Simulation summary

PBE+U gives inverse spinel Mn2FeO4 in Imma, #74 a volume of the unit cell (Z = 4) of 325.9 Å³.

LDA predicts that Mn2FePt3 in Cmmm, #65 has a unit cell volume (Z = 2) of 157.0 Å³ and a volume per atom of 13.09 Å³.

rVV10 gives TiNb2VN4 in Pmm2 a volume of the conventional unit cell of 82.60 Å³ and a number of formula units Z of 1.

PBEsol predicts that Y2IrNiAl in Imm2 has a cell volume V of 189.6 Å³ and a number of formula units Z of 2.

GFN1-xTB (tight binding) predicts that 2H-NbS2 (remark: doubtful: it relaxed to a cell whose proportions differ from the given one's by over 8%) has a conventional cell volume of 93.77 Å³ and a number of atoms in the cell of 6.

PBEsol gives Hf9Si8N16 in C2/m, #12 a volume of the unit cell (Z = 2) of 816.4 Å³.

r2SCAN predicts that Hf2MnS4 in C2/m, #12 has a volume of the conventional unit cell of 267.5 Å³ and a number of formula units Z of 2.

PBEsol predicts that LaLuO3 in P3m1, #156 has a cell volume of 71.43 Å³ and a number of atoms in the cell of 5.

r2SCAN gives Mg2LaTaSe6 in R-3, #148 a unit-cell volume (hexagonal axes, 30 atoms) of 780.9 Å³.

r2SCAN predicts that Pd4InBi in C2/m, #12 has a unit cell volume (Z = 2) of 212.3 Å³.

HSE06 predicts that In6P4SbAs in Cm, #8 has a unit cell volume of 662.0 Å³ and a number of formula units Z of 2.

PET-OMat-S (machine-learned potential) gives Al3Sn in I4/mmm, #139 a unit-cell volume of 157.9 Å³ and a number of formula units Z of 2.

PBE predicts that HfOs3 in Pm-3m, #221 has a unit cell volume of 62.88 Å³ and a number of formula units Z of 1.

r2SCAN gives La2MgAg3 in P-3m1 a volume of the unit cell (12 atoms) of 300.7 Å³.

r2SCAN gives K3ZrBBr10 in R3c, #161 a cell volume V (hexagonal axes, Z = 6) of 3317 Å³ and a volume per atom of 36.86 Å³.

r2SCAN gives Mg2Ni3Si-type Sm2Rh3Ga a cell volume (hexagonal axes) of 327.1 Å³ and a number of atoms in the cell of 18.

PET-MAD-S 1.6 (machine-learned potential) predicts that LiAg3 in P6_3/mmc, #194 has a volume of the conventional unit cell (8 atoms) of 133.2 Å³.

r2SCAN predicts that PdPt2Cu3 in P4/mmm, #123 has a conventional cell volume of 80.46 Å³, a number of atoms in the cell of 6 and a volume per atom of 13.41 Å³.

PBEsol predicts that baddeleyite-type TiO2 has a volume of the unit cell (Z = 4) of 114.6 Å³ and a volume per atom of 9.552 Å³.

PBEsol predicts that rock-salt ScP in Fm-3m, #225 has a unit cell volume of 144.8 Å³ and a number of formula units Z of 4.

MS-PBEl predicts that TiIrO4 in I4_1md, #109 has a conventional cell volume (24 atoms) of 259.5 Å³.

HSE06 predicts that Ba2MgCdGa6 in C222, #21 has a unit-cell volume of 478.0 Å³, a number of formula units Z of 2 and a volume per atom of 23.90 Å³.

rVV10 gives Au2In2Se3S in Pm, #6 a cell volume V of 218.6 Å³ and a number of atoms in the cell of 8.

SCAN predicts that Cd2STe in P-4m2, #115 has a cell volume of 118.8 Å³ and a number of formula units Z of 1.